| compound | space group | case | functional | result |
|---|---|---|---|---|
| monoclinic barium strontium hafnium nitride (BaSrHf2N4) | #11 | - | PET-MAD, harmonic, on a structure that the potential relaxed and DFT didn't | ω_upper/ω_lower of the lowest phonon gap (MLIP, 1 if none) 1.02; zero-point vibrational energy (ZPVE) from a machine-learning interatomic potential 53.4 meV/atom; S_vib (298 K, MLIP) 207.2 J/(mol K) |
| cubic lead lanthanum oxide (Pb2La2O7) | #227 | - | a learned potential, harmonic, on a structure that the potential relaxed and DFT didn't | ω_upper/ω_lower of the lowest phonon gap (MLIP, 1 if none) 1.03; zero-point vibrational energy (ZPVE) from a machine-learning interatomic potential 55.0 meV/atom; S_vib (298 K, MLIP) 256 J/(mol K) |
| Bi2NiSiS6 | P21/c | - | PET-MAD, harmonic, on a structure that the potential relaxed and DFT didn't | ω_upper/ω_lower of the lowest phonon gap (MLIP, 1 if none) 1.03; zero-point vibrational energy (ZPVE) from a machine-learning interatomic potential 40.6 meV/atom; S_vib (298 K, MLIP) 315 J/(mol K) |
| Zn5SeS4 | I-4 | - | a learned potential, harmonic, on a structure that the potential relaxed and DFT didn't | ω_upper/ω_lower of the lowest phonon gap (MLIP, 1 if none) 1.23; zero-point vibrational energy (ZPVE) from a machine-learning interatomic potential 38.3 meV/atom; S_vib (298 K, MLIP) 302 J/(mol K) |
| monoclinic Ba2TiOF6 | #9 | - | a learned potential, harmonic, on a structure that the potential relaxed and DFT didn't | ω_upper/ω_lower of the lowest phonon gap (MLIP, 1 if none) 1.02; zero-point vibrational energy (ZPVE) from a machine-learning interatomic potential 48.7 meV/atom; S_vib (298 K, MLIP) 269 J/(mol K) |
| Be2GeSiP4 | I-4 | - | a learned potential, harmonic, on a structure that the potential relaxed and DFT didn't | ω_upper/ω_lower of the lowest phonon gap (MLIP, 1 if none) 1.13; zero-point vibrational energy (ZPVE) from a machine-learning interatomic potential 68.5 meV/atom; S_vib (298 K, MLIP) 139.2 J/(mol K) |
| ZnGeO2 | Pca21 | - | PET-MAD, harmonic, on a structure that the potential relaxed and DFT didn't | ω_upper/ω_lower of the lowest phonon gap (MLIP, 1 if none) 1.1; zero-point vibrational energy (ZPVE) from a machine-learning interatomic potential 60.0 meV/atom; S_vib (298 K, MLIP) 90.4 J/(mol K) |
| monoclinic tin tantalum oxide (SnTaO4) | #15 | - | PET-MAD, harmonic, on a structure that the potential relaxed and DFT didn't | ω_upper/ω_lower of the lowest phonon gap (MLIP, 1 if none) 1.05; zero-point vibrational energy (ZPVE) from a machine-learning interatomic potential 63.6 meV/atom; S_vib (298 K, MLIP) 128.4 J/(mol K) |
| monoclinic La3YNi2TiSnO12 | #11 | - | a learned potential, harmonic, on a structure that the potential relaxed and DFT didn't | ω_upper/ω_lower of the lowest phonon gap (MLIP, 1 if none) 1; zero-point vibrational energy (ZPVE) from a machine-learning interatomic potential 60.6 meV/atom; S_vib (298 K, MLIP) 418 J/(mol K) |
| orthorhombic yttrium silver scandium oxide (YAg2ScO4) | #57 | - | PET-MAD, harmonic, on a structure that the potential relaxed and DFT didn't | ω_upper/ω_lower of the lowest phonon gap (MLIP, 1 if none) 1; zero-point vibrational energy (ZPVE) from a machine-learning interatomic potential 54.9 meV/atom; S_vib (298 K, MLIP) 199.2 J/(mol K) |
| monoclinic iridium vanadium oxide (Ir2VO7) | #14 | - | PET-MAD, harmonic, on a structure that the potential relaxed and DFT didn't | ω_upper/ω_lower of the lowest phonon gap (MLIP, 1 if none) 1.03; zero-point vibrational energy (ZPVE) from a machine-learning interatomic potential 75.6 meV/atom; S_vib (298 K, MLIP) 161 J/(mol K) |
| orthorhombic hafnium titanium nitride (HfTi2N4) | #63 | - | PET-MAD, harmonic, on a structure that the potential relaxed and DFT didn't | ω_upper/ω_lower of the lowest phonon gap (MLIP, 1 if none) 1; zero-point vibrational energy (ZPVE) from a machine-learning interatomic potential 73.3 meV/atom; S_vib (298 K, MLIP) 119.0 J/(mol K) |
| orthorhombic copper cobalt oxide (Cu2Co3O4) | #29 | - | PET-OMat, harmonic, on a structure that the potential relaxed and DFT didn't | ω_upper/ω_lower of the lowest phonon gap (MLIP, 1 if none) 1.18; zero-point vibrational energy (ZPVE) from a machine-learning interatomic potential 51.9 meV/atom; S_vib (298 K, MLIP) 233.1 J/(mol K) |
| Ru2Cu3 | P2/m | - | PET-MAD, harmonic, on a structure that the potential relaxed and DFT didn't | ω_upper/ω_lower of the lowest phonon gap (MLIP, 1 if none) 1; zero-point vibrational energy (ZPVE) from a machine-learning interatomic potential 32.0 meV/atom; S_vib (298 K, MLIP) 158.0 J/(mol K) |
| trigonal Y2Mg4C3Se | #164 | at: M | PET-MAD, harmonic, on a structure that the potential relaxed and DFT didn't | ω_upper/ω_lower of the lowest phonon gap (MLIP, 1 if none) 1.09; zero-point vibrational energy (ZPVE) from a machine-learning interatomic potential 55.4 meV/atom; S_vib (298 K, MLIP) 216 J/(mol K); lowest phonon frequency at the M point from a machine-learning potential (negative if imaginary) 97 cm^-1 |
| monoclinic Cd4AlPTe4 | #4 | - | PET-MAD, harmonic, on a structure that the potential relaxed and DFT didn't | ω_upper/ω_lower of the lowest phonon gap (MLIP, 1 if none) 1; zero-point vibrational energy (ZPVE) from a machine-learning interatomic potential 25.5 meV/atom; S_vib (298 K, MLIP) 431 J/(mol K) |